{"formula": "NaFeS₂ (sodium iron sulfide)", "sg": "P1", "xc": "r2SCAN+rVV10", "density [g/cm³]": 2.67, "energy above competing phases [meV/atom]": 83, "cohesive energy [eV/atom]": 3.88}
{"formula": "RbKO", "sg": "P4/nmm", "xc": "QSGW", "least direct gap by QSGW [eV]": 5.64}
{"formula": "BaAu₄ intermetallic", "sg": "Cmcm", "xc": "DFT (PBE)", "density [g/cm³]": 12.29, "energy above competing phases [meV/atom]": 36, "cohesive energy [eV/atom]": 3.30, "states at Fermi level [per eV per atom]": 0.21}
{"formula": "RbNaTe (rubidium sodium telluride)", "sg": "P4/nmm", "xc": "r2SCAN+rVV10", "change of the mean refractive index with pressure [10⁻³ per GPa]": 10.71, "largest stress-optic coefficient [per TPa]": 11.86, "largest acousto-optic figure of merit for longitudinal sound [10⁻¹⁵ s³/kg]": 4.80, "largest Brillouin figure n⁷p²/ρv [10⁻⁹ m² s/kg]": 91.2}
{"formula": "Ni3Si", "sg": "Pm-3m", "case": "at 6 GPa", "xc": "DFT (PBE)", "remark": "doubtful", "density of states within about 0.2 eV of the Fermi level [states/eV per atom]": 0.449}
{"formula": "InSc2AlN4", "sg": "P-4m2", "xc": "AM05", "remark": "doubtful", "hole mass (harmonic mean over directions) [m_e]": 6.081}
{"formula": "Mn₃Si (manganese silicide)", "sg": "Pm3̄m", "xc": "r2SCAN meta-GGA", "lead of the lowest order, collinear or not, over parallel spins [meV per magnetic atom]": 208}
{"formula": "LiMgIn₄ intermetallic", "sg": "P4/mmm", "xc": "DFT (PBE)", "formation energy [eV/atom]": -0.13}
{"formula": "SrB6", "sg": "Pm-3m", "xc": "DFT (PBEsol)", "shear modulus (Hill average) [GPa]": 112.3, "Young's modulus (Hill average) [GPa]": 270.4, "elastic constant C11 [GPa]": 430.2, "elastic constant C12 [GPa]": 13.43, "elastic constant C44 [GPa]": 72.29, "Poisson's ratio (Hill average)": 0.204}
{"formula": "ClLi₃O₄S", "sg": "P4/nmm", "xc": "r2SCAN meta-GGA", "formation energy [eV/atom]": -2.03}
{"formula": "AuPtSbTe₃", "sg": "P3m1", "xc": "r2SCAN+D4", "volume [Å³/atom]": 25.0}
{"formula": "GaSn₂Br₅ (gallium tin bromide)", "sg": "Pbcn", "xc": "r2SCAN+rVV10 with independent particles and HSE06's gap, at 589 nm", "birefringence at 589 nm, if that lies below the direct gap": 0.141, "refractive index at 589 nm, if that lies below the direct gap": 2.63}